compound  symmetry  system  method  remark  result
beta-cuprous thiocyanate  #186  hole transport  HSE06 + SOC  -  (S²σ/τ)_max at T = 300 K 7.7 ×10¹⁰ W/(m K² s); (S²σ/τ)_max at T = 600 K 23 ×10¹⁰ W/(m K² s); (S²σ/τ)_max at T = 900 K 40 ×10¹⁰ W/(m K² s)
Ga2Sr3N4  #15  electron transport  r2SCAN + SOC  -  (S²σ/τ)_max at T = 300 K 2.0 ×10¹⁰ W/(m K² s); (S²σ/τ)_max at T = 600 K 8.3 ×10¹⁰ W/(m K² s); (S²σ/τ)_max at T = 900 K 18 ×10¹⁰ W/(m K² s)
ordered GeSe0.25S0.75  #2  hole transport  r2SCAN + SOC  The undoped crystal's own electrons and holes change the coefficient by 10 μV/K or more up to 10¹⁸ per cm³ at 900 K, and the second set's often at heavier doping and lower temperature too. Those values hang on the gap, and on giving electrons and holes the same relaxation time. r2SCAN usually makes a gap too narrow. HSE06 gives these bands a gap of 1.60 eV  maximum PF/τ at 300 K with a Seebeck coefficient of at least 100 μV/K in magnitude 7.1 ×10¹⁰ W/(m K² s)
RbZn4B3O9  #13  electron transport  r2SCAN + SOC  -  (S²σ/τ)_max at T = 300 K 2.9 ×10¹⁰ W/(m K² s); (S²σ/τ)_max at T = 600 K 8.1 ×10¹⁰ W/(m K² s); (S²σ/τ)_max at T = 900 K 14 ×10¹⁰ W/(m K² s)
ordered Mg0.5Zn0.5Te  #115  hole transport  r2SCAN + SOC  -  (S²σ/τ)_max at T = 300 K 6.9 ×10¹⁰ W/(m K² s); (S²σ/τ)_max at T = 600 K 20 ×10¹⁰ W/(m K² s); (S²σ/τ)_max at T = 900 K 38 ×10¹⁰ W/(m K² s)
PtRb2As2  #63  hole transport  r2SCAN + SOC  The undoped crystal's own electrons and holes change the coefficient by 10 μV/K or more up to 10¹⁹ per cm³ at 600 K and up to 10²⁰ at 900 K, and the second set's often at heavier doping and lower temperature too. Those values, of which some even have their sign reversed, hang on the gap, and on giving electrons and holes the same relaxation time. r2SCAN usually makes a gap too narrow  (S²σ/τ)_max at T = 300 K 27 ×10¹⁰ W/(m K² s); (S²σ/τ)_max at T = 600 K 36 ×10¹⁰ W/(m K² s); (S²σ/τ)_max at T = 900 K 40 ×10¹⁰ W/(m K² s)
tellurium(IV) oxide  #43  hole transport  HSE06 + SOC  -  (S²σ/τ)_max at T = 300 K 27 ×10¹⁰ W/(m K² s); (S²σ/τ)_max at T = 600 K 46 ×10¹⁰ W/(m K² s); (S²σ/τ)_max at T = 900 K 56 ×10¹⁰ W/(m K² s)
bismuth triselenide  #12  electron transport  r2SCAN + SOC  The undoped crystal's own electrons and holes change the coefficient by 10 μV/K or more up to 10¹⁸ per cm³ at 600 K and up to 10¹⁹ at 900 K, and the second set's often at heavier doping and lower temperature too. Those values hang on the gap, and on giving electrons and holes the same relaxation time. r2SCAN usually makes a gap too narrow. HSE06 gives these bands a gap of 0.57 eV  (S²σ/τ)_max at T = 300 K 3.8 ×10¹⁰ W/(m K² s); (S²σ/τ)_max at T = 600 K 11 ×10¹⁰ W/(m K² s); (S²σ/τ)_max at T = 900 K 17 ×10¹⁰ W/(m K² s)
Pt2PdMgO6  #65  electron transport  r2SCAN + SOC  The undoped crystal's own electrons and holes change the coefficient by 10 μV/K or more up to 10¹⁹ per cm³ at 900 K, and the second set's often at heavier doping and lower temperature too. Those values, of which some even have their sign reversed, hang on the gap, and on giving electrons and holes the same relaxation time. r2SCAN usually makes a gap too narrow. HSE06 gives these bands a gap of 2.18 eV  (S²σ/τ)_max at T = 300 K 11 ×10¹⁰ W/(m K² s); (S²σ/τ)_max at T = 600 K 29 ×10¹⁰ W/(m K² s); (S²σ/τ)_max at T = 900 K 44 ×10¹⁰ W/(m K² s)
indium pyrosilicate  #227  electron transport  HSE06 + SOC  -  (S²σ/τ)_max at T = 300 K 2.3 ×10¹⁰ W/(m K² s); (S²σ/τ)_max at T = 600 K 6.4 ×10¹⁰ W/(m K² s); (S²σ/τ)_max at T = 900 K 11 ×10¹⁰ W/(m K² s)
Bi3O5  P-1  electrons  r2SCAN + SOC  -  (S²σ/τ)_max at T = 300 K 19 ×10¹⁰ W/(m K² s); (S²σ/τ)_max at T = 600 K 32 ×10¹⁰ W/(m K² s); (S²σ/τ)_max at T = 900 K 38 ×10¹⁰ W/(m K² s)
BiSbTe2S  R3m  electrons  HSE06 + SOC  -  (S²σ/τ)_max at T = 600 K 6.7 ×10¹⁰ W/(m K² s); (S²σ/τ)_max at T = 900 K 15 ×10¹⁰ W/(m K² s)
M'-lutetium orthotantalate  -  electron transport  HSE06 + SOC  -  (S²σ/τ)_max at T = 300 K 12 ×10¹⁰ W/(m K² s); (S²σ/τ)_max at T = 600 K 24 ×10¹⁰ W/(m K² s); (S²σ/τ)_max at T = 900 K 30 ×10¹⁰ W/(m K² s)
BiAg5F8  #119  electron transport  r2SCAN + SOC  -  (S²σ/τ)_max at T = 300 K 7.6 ×10¹⁰ W/(m K² s); (S²σ/τ)_max at T = 600 K 18 ×10¹⁰ W/(m K² s); (S²σ/τ)_max at T = 900 K 30 ×10¹⁰ W/(m K² s)
ammonium trifluoroberyllate  #14  hole transport  HSE06 + SOC  The holes are so heavy that they may hop rather than move in bands, which the calculation assumes  (S²σ/τ)_max at T = 300 K 7.9 ×10¹⁰ W/(m K² s); (S²σ/τ)_max at T = 600 K 7.5 ×10¹⁰ W/(m K² s); (S²σ/τ)_max at T = 900 K 6.9 ×10¹⁰ W/(m K² s)
BaSr2Bi2  P-3m1  electrons  r2SCAN + SOC  The undoped crystal's own electrons and holes change the coefficient by 10 μV/K or more up to 10¹⁸ per cm³ at 900 K, and the second set's often at heavier doping and lower temperature too. Those values hang on the gap, and on giving electrons and holes the same relaxation time. r2SCAN usually makes a gap too narrow. HSE06 gives these bands a gap of 1.01 eV  (S²σ/τ)_max at T = 300 K 11 ×10¹⁰ W/(m K² s); (S²σ/τ)_max at T = 600 K 31 ×10¹⁰ W/(m K² s); (S²σ/τ)_max at T = 900 K 46 ×10¹⁰ W/(m K² s)
copper cadmium germanium selenide  #7  electron transport  HSE06 + SOC  -  (S²σ/τ)_max at T = 300 K 1.7 ×10¹⁰ W/(m K² s); (S²σ/τ)_max at T = 600 K 8.1 ×10¹⁰ W/(m K² s); (S²σ/τ)_max at T = 900 K 19 ×10¹⁰ W/(m K² s)
Mg4P6N12Te  #217  electron transport  r2SCAN + SOC  -  (S²σ/τ)_max at T = 300 K 7.4 ×10¹⁰ W/(m K² s); (S²σ/τ)_max at T = 600 K 25 ×10¹⁰ W/(m K² s); (S²σ/τ)_max at T = 900 K 46 ×10¹⁰ W/(m K² s)
BaYGe4N7  P63mc  electrons  HSE06 + SOC  -  (S²σ/τ)_max at T = 300 K 2.1 ×10¹⁰ W/(m K² s); (S²σ/τ)_max at T = 600 K 5.9 ×10¹⁰ W/(m K² s); (S²σ/τ)_max at T = 900 K 11 ×10¹⁰ W/(m K² s)
Sb2Se2S  #166  electron transport  r2SCAN + SOC  The undoped crystal's own electrons and holes change the coefficient by 10 μV/K or more up to 10¹⁸ per cm³ at 300 K, up to 10¹⁹ at 600 K and up to 10¹⁹ at 900 K, and the second set's often at heavier doping and lower temperature too. Those values, of which some even have their sign reversed, hang on the gap, and on giving electrons and holes the same relaxation time. r2SCAN usually makes a gap too narrow. HSE06 gives these bands a gap of 0.18 eV  (S²σ/τ)_max at T = 300 K 2.4 ×10¹⁰ W/(m K² s)
zinc monoxide  #186  electron transport  r2SCAN + SOC  -  (S²σ/τ)_max at T = 300 K 1.6 ×10¹⁰ W/(m K² s)
AgK2As  #63  electron transport  r2SCAN + SOC  -  (S²σ/τ)_max at T = 300 K 5.0 ×10¹⁰ W/(m K² s); (S²σ/τ)_max at T = 600 K 18 ×10¹⁰ W/(m K² s); (S²σ/τ)_max at T = 900 K 38 ×10¹⁰ W/(m K² s)
NH4La(SO4)2  P21/m  holes  HSE06 + SOC  The holes are so heavy that they may hop rather than move in bands, which the calculation assumes  (S²σ/τ)_max at T = 300 K 7.0 ×10¹⁰ W/(m K² s); (S²σ/τ)_max at T = 600 K 9.3 ×10¹⁰ W/(m K² s); (S²σ/τ)_max at T = 900 K 10 ×10¹⁰ W/(m K² s)
scandium oxide fluoride  #14  electron transport  HSE06 + SOC  The electrons are so heavy that they may hop rather than move in bands, which the calculation assumes  (S²σ/τ)_max at T = 300 K 17 ×10¹⁰ W/(m K² s); (S²σ/τ)_max at T = 600 K 24 ×10¹⁰ W/(m K² s); (S²σ/τ)_max at T = 900 K 25 ×10¹⁰ W/(m K² s)
Ca3P3N7  P2/c  electrons  HSE06 + SOC  -  (S²σ/τ)_max at T = 300 K 11 ×10¹⁰ W/(m K² s); (S²σ/τ)_max at T = 600 K 22 ×10¹⁰ W/(m K² s); (S²σ/τ)_max at T = 900 K 27 ×10¹⁰ W/(m K² s)
WAlO4  #12  electron transport  r2SCAN+U + SOC  -  (S²σ/τ)_max at T = 300 K 15 ×10¹⁰ W/(m K² s); (S²σ/τ)_max at T = 600 K 26 ×10¹⁰ W/(m K² s); (S²σ/τ)_max at T = 900 K 31 ×10¹⁰ W/(m K² s)
TlDyTe2  R-3m  holes  r2SCAN + SOC  The undoped crystal's own electrons and holes change the coefficient by 10 μV/K or more up to 10¹⁸ per cm³ at 900 K, and the second set's often at heavier doping and lower temperature too. Those values hang on the gap, and on giving electrons and holes the same relaxation time. r2SCAN usually makes a gap too narrow. In the DFT code and without spin-orbit coupling, HSE06 gives these bands a gap of 0.95 eV  (S²σ/τ)_max at T = 300 K 1.8 ×10¹⁰ W/(m K² s); (S²σ/τ)_max at T = 600 K 4.9 ×10¹⁰ W/(m K² s); (S²σ/τ)_max at T = 900 K 9.0 ×10¹⁰ W/(m K² s)
kesterite SnBeCu2Se4  -  hole transport  HSE06 + SOC  -  maximum PF/τ at 300 K with a Seebeck coefficient of at least 100 μV/K in magnitude 9.1 ×10¹⁰ W/(m K² s)
ZrCuCsSe3  #63  hole transport  r2SCAN + SOC  The undoped crystal's own electrons and holes change the coefficient by 10 μV/K or more up to 10¹⁹ per cm³ at 600 K and up to 10¹⁹ at 900 K, and the second set's often at heavier doping and lower temperature too. Those values hang on the gap, and on giving electrons and holes the same relaxation time. r2SCAN usually makes a gap too narrow. HSE06 gives these bands a gap of 0.95 eV  (S²σ/τ)_max at T = 300 K 6.2 ×10¹⁰ W/(m K² s); (S²σ/τ)_max at T = 600 K 13 ×10¹⁰ W/(m K² s); (S²σ/τ)_max at T = 900 K 18 ×10¹⁰ W/(m K² s)
PdGeS3  #12  hole transport  r2SCAN + SOC  The undoped crystal's own electrons and holes change the coefficient by 10 μV/K or more up to 10¹⁸ per cm³ at 900 K, and the second set's often at heavier doping and lower temperature too. Those values hang on the gap, and on giving electrons and holes the same relaxation time. r2SCAN usually makes a gap too narrow  maximum PF/τ at 300 K with a Seebeck coefficient of at least 100 μV/K in magnitude 6.7 ×10¹⁰ W/(m K² s)
AlGaBaSe4  #125  electron transport  r2SCAN + SOC  -  (S²σ/τ)_max at T = 900 K 20 ×10¹⁰ W/(m K² s)
magnesium metavanadate  #15  electron transport  HSE06 + SOC  The electrons are so heavy that they may hop rather than move in bands, which the calculation assumes  (S²σ/τ)_max at T = 300 K 15 ×10¹⁰ W/(m K² s); (S²σ/τ)_max at T = 600 K 19 ×10¹⁰ W/(m K² s); (S²σ/τ)_max at T = 900 K 20 ×10¹⁰ W/(m K² s)